Within r²SCAN, NaMgN [P6_3/mmc, #194] is found to have a cell volume of 86.76 Å³ and a number of atoms in the cell of 6.

CeAgGe [P6_3mc, #186] was studied in rev-vdW-DF2, where its cell volume (6 atoms) equals 133.2 Å³ and its volume per atom equals 22.20 Å³.

SrCaSn3O8 [Cm, #8] was studied in r²SCAN+D3(BJ)-ATM, where its cell volume equals 371.4 Å³, its number of formula units Z equals 2 and its volume per atom equals 14.29 Å³.

Within HSE06, C40 CrSi2 [P6222] is found to have a cell volume (Z = 3) of 102.9 Å³.

Within HISS, VMnFeSn [F-43m, #216] is found to have a cell volume of 202.7 Å³ and a number of formula units Z of 4.

MoAg [R-3m, #166] was studied in rSCAN, where its cell volume (hexagonal axes) equals 97.44 Å³ and its number of formula units Z equals 3.

Cs2OsO4 [P6_3/mcm, #193] was studied in r²SCAN, where its cell volume equals 284.6 Å³ and its number of formula units Z equals 2.

Within r²SCAN, Mn2FePtNi4 [Pmm2] (remark: doubtful) is found to have a cell volume of 97.92 Å³ and a number of atoms in the cell of 8.

Within r²SCAN, RbAg3Se2 [C2/m, #12] is found to have a cell volume of 603.6 Å³ and a number of atoms in the cell of 24.

B2AsN [P-4m2, #115] was studied in PBE+D3(BJ), where its cell volume (4 atoms) equals 37.81 Å³ and its volume per atom equals 9.453 Å³.

LaPtSb [F-43m] was studied in r²SCAN+rVV10, where its cell volume equals 315.6 Å³ and its number of atoms in the cell equals 12.

CSn2Pb [Pmn2_1, #31] was studied in PET-OMat-S (machine-learned potential), where its cell volume equals 215.3 Å³, its number of atoms in the cell equals 8 and its volume per atom equals 26.91 Å³.

C6H12Cl2HgN4Se3 [P-1, #2] was studied in HSE06+D3, where its cell volume equals 765.3 Å³ and its number of formula units Z equals 2.

Ni2SnS4 [Fd-3m, #227] was studied in r²SCAN+rVV10, where its cell volume (56 atoms) equals 1005 Å³.

Within vdW-DF2, NaTl-type LiGa is found to have a cell volume of 275.5 Å³ and a number of formula units Z of 8.

Within r²SCAN+D3(BJ), CuTe [P6_3/mmc, #194] is found to have a cell volume of 80.15 Å³ and a number of formula units Z of 2.

BaFe2Al2O7 [C2/c, #15] was studied in PBE+U, where its cell volume equals 727.2 Å³ and its number of atoms in the cell equals 48.

Within r²SCAN, Cu2Be [Fm-3m] is found to have a cell volume of 1126 Å³, a number of formula units Z of 36 and a volume per atom of 10.43 Å³.

Within r²SCAN, NaTl2CuS2 [P-4m2, #115] is found to have a cell volume (Z = 1) of 138.1 Å³.

Within PET-MAD-S 1.6 (machine-learned potential), Si4CSn3 [Pm] is found to have a cell volume of 175.0 Å³ and a number of atoms in the cell of 8.

Ni26RuPt50Zn [P3, #143] was studied in r²SCAN, where its cell volume (78 atoms) equals 1097 Å³.

Within r²SCAN, simple cubic As is found to have a cell volume (1 atom) of 19.81 Å³.

Within PBE, HfN [Immm, #71] is found to have a cell volume of 46.61 Å³ and a number of formula units Z of 2.

Ti2Ta2Co3RuAl8 [Fmm2, #42] was studied in r²SCAN, where its cell volume (64 atoms) equals 943.8 Å³.